DFT results

AgAu5Cd2 [I4/mmm] was studied in r2SCAN meta-GGA, where its lowest optical-branch frequency at the BZ center (negative for an imaginary mode) equals 43.99 cm-1.
Within PET-OMAD-S (machine-learned potential), Hf3GaN2 [Immm] is found to have a V/N of 14.1 Å³/atom.
CaLa3P4 [Pm-3m] was studied in r²SCAN+rVV10, where its shortest Ca–P distance equals 3.00 Å and its shortest La–P distance equals 3.00 Å.
Ba8CaY3Cu12O24 [C2/m] was studied in r²SCAN+U, where its shortest Cu–O distance equals 1.79 Å, its shortest Y–O distance equals 2.38 Å, its shortest Ca–O distance equals 2.47 Å and its shortest Ba–O distance equals 2.78 Å.
Hf3Zr3CoBi2 [P-62m] was studied in PBEsol+DMFT, where its max. long-lived d moment (PM state) equals 0.122 Bohr magnetons, its highest instantaneous on-site magnetic moment of the d electrons equals 1.450 Bohr magnetons and its quasiparticle mass enhancement factor m*/mb equals 1.054.
Cs2LiAsO4 [Cmc21] was studied in r2SCAN meta-GGA, where its NLO coefficient d_powder equals 1.10 pm/V, its maximum SHG coefficient d for parallel pump and harmonic polarizations equals 1.56 pm/V and its Miller's ratio equals 0.204 pm/V.
Within r2SCAN meta-GGA, MnZn5 [Cm] (remark: metallic, and in good metals electrons carry most of the heat) is found to have a Pugh's ratio B/G of 2.25, a longitudinal wave velocity of 4.36 km s⁻¹, a speed of sound (transverse waves) of 2.30 km s⁻¹, a Debye-averaged speed of sound of 2.57 km s⁻¹, a θD of 317 K and a minimum lattice contribution to the thermal conductivity of 0.85 W/m-K.
Within r2SCAN meta-GGA, U3Co7B2 [P63/mmc] is found to have a shortest Co–B distance of 2.00 Å, a Co–Co nearest-neighbor distance of 2.45 Å and a shortest U–Co distance of 2.85 Å.
Within r2SCAN meta-GGA, the (10-10) surface plane of BaPt [P63/mmc] (outermost layer Ba, subsurface 2 Pt) is found to have an E_surf of 0.60 J/m2.
Within r2SCAN meta-GGA, Y2RhIr3 [R-3m] is found to have an imaginary part of the interband dielectric function at 0.5 eV of 82, an imaginary part of the interband dielectric function at 0.75 eV of 73, an imaginary part of the interband dielectric function at 1 eV of 62, an imaginary part of the interband dielectric function at 1.25 eV of 50, an imaginary part of the interband dielectric function at 1.5 eV of 43 and an imaginary part of the interband dielectric function at 2 eV of 36.
Within HSE06+D3, a sheet of ZrS2Br2 [C2/m] (2 layers) is found to have a cleaving energy of 0.17 J/m2.
Within r2SCAN meta-GGA, LaY3Sc4O12 [Pm] is found to have a per-atom electron population of the occupied Sc(3d) states of 1.2, a centre of gravity of the occupied Sc 3d states with respect to the top of the valence band of -2.22 eV, a per-atom electron population of the occupied O(2p) states of 4.9 and a centre of gravity of the occupied O 2p states with respect to the top of the valence band of -1.62 eV.
Cs2RbGe2Br7 [C2/m] was studied in r²SCAN+rVV10 shifted to the HSE06 gap, where its index of refraction at 589 nm for light polarized perpendicular to the ab-plane equals 2.28, its refractive index na at 589 nm equals 2.46 and its index of refraction for b-polarized light (589 nm) equals 2.50.
Li2SnTeO6 [Pnn2] (at 300 K) was studied in r2SCAN meta-GGA, where its lattice thermal conductivity along the a axis within a single 100 nm grain equals 2.1 W/m-K, its single-grain lattice thermal conductivity κl (b axis, 100 nm grain) equals 2.4 W/m-K and its κL along c in a single 100 nm grain equals 2.4 W/m-K.
Within HSE06 with spin–orbit coupling, hole transport in Ba2Ag2HfSe5 [C2/m] is found to have a thermopower S with 1e+18 carriers/cm³ at 300 K of 383 μV K⁻¹, a thermopower S with 1e+19 carriers/cm³ at 300 K of 197 μV K⁻¹, a thermopower S with 1e+20 carriers/cm³ at 300 K of 67 μV K⁻¹ and a thermopower S with 1e+21 carriers/cm³ at 300 K of 37 μV K⁻¹.
C14H12N2O4 [P-1] (at 1.5 GPa) was studied in rVV10 (remark: doubtful: two programs disagree under rVV10), where its CBM effective mass equals 2.51 m₀.
Within r2SCAN meta-GGA, K2SrP2O7 [P21/c] is found to have a Fröhlich coupling constant α for electrons of 3.84, a conduction-band polaron binding energy of 173 meV, an electron polaron effective mass of 1.2 m₀ and a ⟨ħω_LO⟩ of 43 meV.
Within r2SCAN meta-GGA, SrErIO6 [P-31c] is found to have a CBM effective mass of 0.71 m₀.
K2AgP [Cmcm] was studied in r²SCAN+rVV10, where its average vibrational frequency of the potassium atoms equals 109 cm-1, its average vibrational frequency of the silver atoms equals 97 cm-1 and its average vibrational frequency of the phosphorus atoms equals 213 cm-1.
Within r²SCAN+rVV10 with HSE06 band edges, a cubic NiAl(110)/cubic RbCl(110) stack (remark: this method failed a lab check: a barrier's change between two metals on one substrate) is found to have a Schottky barrier to the conduction band of 2.83 eV and a Schottky barrier to the valence band of 3.46 eV.
Within r2SCAN meta-GGA, Zr4PS5 [F222] is found to have an E_form of -1.73 eV per atom.
Within WC, LuBiAl2O6 [P4/mmm] is found to have a calculated Eg (direct) of 3.121 eV.
Within HSE06 hybrid DFT, Co2PtFe4 [I4mm] (remark: doubtful: it includes the strain energy of another functional's geometry) is found to have an E_form of -0.26 eV per atom.
LiPb2BrCl4 [C2/m] was studied in r²SCAN+rVV10 shifted to the HSE06 gap, where its refractive index n for 589 nm light polarised at 24° to the c axis equals 2.13, its index of refraction for b-polarized light (589 nm) equals 2.31 and its refractive index at 589 nm for light polarized at 47° to a equals 2.32.